1. NbMnGe (space group P-62m): r2SCAN, harmonic, at constant volume harmonic heat capacity at 298 K by r2SCAN 69.3 J/(mol K)
2. Ag2BeSiO4 (space group P1), element: Ag: r2SCAN, harmonic, at constant volume harmonic heat capacity at 298 K by r2SCAN 140.8 J/(mol K)
3. HgBeTe2 (space group I-42d): r2SCAN+rVV10, harmonic, at constant volume harmonic heat capacity at 298 K by r2SCAN 90.8 J/(mol K)
4. Ti4MoN2 (space group I4/mmm): r2SCAN, harmonic, at constant volume harmonic heat capacity at 298 K by r2SCAN 142.1 J/(mol K)
5. LaTiNbO6 (space group P3): r2SCAN, harmonic, at constant volume harmonic heat capacity at 298 K by r2SCAN 171.9 J/(mol K)
6. Pt (space group P63/mmc): r2SCAN, harmonic, at constant volume harmonic heat capacity at 298 K by r2SCAN 24.3 J/(mol K) [experimental value: Pt (phase not stated): heat capacity = 25.9 J/(mol K) (293 K, listed as c_v)]
7. La3Pd4Zn4 (space group Immm): r2SCAN, harmonic, at constant volume harmonic heat capacity at 298 K by r2SCAN 267 J/(mol K)
8. LaIn3S6 (space group P21/m): r2SCAN+rVV10, harmonic, at constant volume harmonic heat capacity at 298 K by r2SCAN 231 J/(mol K)
9. Y2N (space group R-3m): r2SCAN+rVV10, harmonic, at constant volume harmonic heat capacity at 298 K by r2SCAN 66.6 J/(mol K)
10. PmAlO3 (space group Pnma): r2SCAN, harmonic, at constant volume harmonic heat capacity at 298 K by r2SCAN 91.5 J/(mol K)
11. Ta2W2As (space group P4mm): r2SCAN, harmonic, at constant volume harmonic heat capacity at 298 K by r2SCAN 118.0 J/(mol K)
12. Hf3Si (space group Pm-3n): r2SCAN, harmonic, at constant volume harmonic heat capacity at 298 K by r2SCAN 96.0 J/(mol K)
13. ScWN2 (space group P-1): r2SCAN+rVV10, harmonic, at constant volume harmonic heat capacity at 298 K by r2SCAN 72.8 J/(mol K)
14. Ti3ON3 (space group I-43m): r2SCAN, harmonic, at constant volume harmonic heat capacity at 298 K by r2SCAN 126.7 J/(mol K)
15. K3NaLa4O8 (space group Pmm2): r2SCAN, harmonic, at constant volume harmonic heat capacity at 298 K by r2SCAN 358 J/(mol K)
16. stannite Cu2HgSnSe4: r2SCAN, harmonic, at constant volume harmonic heat capacity at 298 K by r2SCAN 192.0 J/(mol K)
17. Mn5Ga3 (space group Cmmm): r2SCAN, harmonic, at constant volume harmonic heat capacity at 298 K by r2SCAN 188.0 J/(mol K)
18. Ba2HgTe2 (space group P4/nmm): r2SCAN+rVV10, harmonic, at constant volume harmonic heat capacity at 298 K by r2SCAN 123.5 J/(mol K)
19. ScV2Al4 (space group I4/mmm): r2SCAN, harmonic, at constant volume harmonic heat capacity at 298 K by r2SCAN 152.6 J/(mol K)
20. La3MgO (space group Pm-3m): r2SCAN, harmonic, at constant volume harmonic heat capacity at 298 K by r2SCAN 118.0 J/(mol K)
21. Hf2TiC2 (space group C2/m): r2SCAN, harmonic, at constant volume harmonic heat capacity at 298 K by r2SCAN 97.5 J/(mol K)
22. Y4SeS5 (space group C2/m): r2SCAN, harmonic, at constant volume harmonic heat capacity at 298 K by r2SCAN 231 J/(mol K)
23. LaTi3NbN5 (space group Pmmn): r2SCAN, harmonic, at constant volume harmonic heat capacity at 298 K by r2SCAN 194 J/(mol K)
24. GaTi4N3 (space group P63/mmc): r2SCAN, harmonic, at constant volume harmonic heat capacity at 298 K by r2SCAN 151.2 J/(mol K)